Simulation summary

## tetragonal Nb1 Rh1 (P4/mmm, #123)
GGA-PBEsol results
N(E) within ~0.2 eV of EF: 0.807 states/eV per atom
mean magnitude of the group velocity on the Fermi surface: 6.207 10⁵ m/s

## rhombohedral Cr1 N5 Ti3 V1 (R3m, #160)
r²SCAN results
N(E) within ~0.2 eV of EF: 0.459 states/eV per atom
spin polarization near the Fermi level: 15.25 %
maximum site-projected spin moment: 2.408 μB

## cubic Mo1 Nb1 (Fd3̄m, #227)
PBEsol+SOC results
N(E) within ~0.2 eV of EF: 0.630 states/eV per atom
mean magnitude of the group velocity on the Fermi surface: 7.815 10⁵ m/s

## tetragonal Al1 La2 (P4/mmm, #123)
HSE results
N(E) within ~0.2 eV of EF: 0.710 states/eV per atom